Computed values

crystal, symmetry, method, result
mullite-type Al5O9B, -, r²SCAN, unit cell volume 655.2 Å³; number of formula units Z 4; volume per atom 10.92 Å³
AlYTeO6, "P312, trigonal", HSE06, unit cell volume (9 atoms) 106.3 Å³
BiMn2CuSe4, "Cm, monoclinic", PET-OMat-S (machine-learned potential), unit cell volume (16 atoms) 428.7 Å³; volume per atom 26.79 Å³
AlCa2NO2, "Cmc21, orthorhombic", LDA, unit cell volume 340.4 Å³; number of atoms in the cell 24; volume per atom 14.19 Å³
SnZrS4, "P2/m, monoclinic", r2SCAN+rVV10, unit cell volume 138.8 Å³; number of atoms in the cell 6; volume per atom 23.13 Å³
VAgK2Se4, "Fddd, orthorhombic", r2SCAN+rVV10, unit cell volume (Z = 8) 1790 Å³
PtPdIr2O8, "Immm, orthorhombic", r²SCAN, unit cell volume (Z = 2) 258.2 Å³
Bi3PtBa, "Pmn21, orthorhombic", r2SCAN+D3(BJ), unit cell volume 307.3 Å³; number of atoms in the cell 10
Cd5HgS6, P31m, PBEsol, unit cell volume 297.8 Å³; number of formula units Z 1
Sb2Po2S, "R-3m, rhombohedral", r2SCAN+rVV10, "unit cell volume (hexagonal axes, 15 atoms) 466.5 Å³; volume per atom 31.10 Å³"
cadmium(II) oxide, "Fm-3m, cubic", PET-OMat-S (machine-learned potential), unit cell volume (8 atoms) 109.5 Å³; volume per atom 13.69 Å³
Mn5Au6, "Immm, orthorhombic", PBEsol, unit cell volume 352.4 Å³; number of formula units Z 2
GaIn2Sc8, "Immm, orthorhombic", r²SCAN, unit cell volume (Z = 2) 507.5 Å³; volume per atom 23.07 Å³
MoV2TaO6, "R3, rhombohedral", PBE, unit cell volume (hexagonal axes) 318.5 Å³; number of formula units Z 3; volume per atom 10.62 Å³
Fe3Si4, "I4/mmm, tetragonal", PET-OMat-S (machine-learned potential), unit cell volume (14 atoms) 156.1 Å³; volume per atom 11.15 Å³
SrCaMg, Pnma, r²SCAN, unit cell volume 472.6 Å³; number of formula units Z 4
AlZnAsSe, "R3m, rhombohedral", BEEF-vdW, unit cell volume (hexagonal axes) 286.4 Å³; number of atoms in the cell 12
Mg4CsSbP2, "P4/mmm, tetragonal", MACE-MPA-0+D3(BJ) (machine-learned potential), unit cell volume 213.4 Å³; number of atoms in the cell 8
Ru3Ta4, "P6/mmm, hexagonal", r²SCAN, unit cell volume (7 atoms) 114.4 Å³
D019 titanium trialuminide, -, PET-OMAD-S (machine-learned potential), unit cell volume (Z = 2) 123.4 Å³
V3TaTe8, "R-3m, rhombohedral", rev-vdW-DF2, "unit cell volume (hexagonal axes, 36 atoms) 938.5 Å³"
Ge5Sn, "P21, monoclinic", PBEsol, unit cell volume (Z = 2) 261.8 Å³; volume per atom 21.82 Å³
ScPdCoIn, F-43m, r²SCAN, unit cell volume (Z = 4) 264.6 Å³
MnGeO4, "P2/c, monoclinic", r²SCAN, unit cell volume (Z = 2) 109.8 Å³
rock-salt CdS, Fm-3m, r²SCAN, unit cell volume 162.2 Å³; number of atoms in the cell 8
lithium manganese arsenate, "I-4, tetragonal", PET-OMat-S (machine-learned potential), unit cell volume (14 atoms) 199.4 Å³; volume per atom 14.24 Å³
Mg2BiSbN4, I-4m2, PBEsol, unit cell volume 197.9 Å³; number of atoms in the cell 16
manganese selenate, "Cmcm, orthorhombic", r2SCAN+U+rVV10, unit cell volume (Z = 4) 310.1 Å³
CrLiNaO4, "Cmcm, orthorhombic", PET-OMAD-S (machine-learned potential), unit cell volume 350.4 Å³; number of atoms in the cell 28
Be3OF4, "Ima2, orthorhombic", r²SCAN, unit cell volume 297.3 Å³; number of formula units Z 4
Co2CaSiGe, "I4mm, tetragonal", vdW-DF-cx, unit cell volume (10 atoms) 152.4 Å³; volume per atom 15.24 Å³
InScLiCa, "F-43m, cubic", HSE06, unit cell volume 396.7 Å³; number of formula units Z 4; volume per atom 24.80 Å³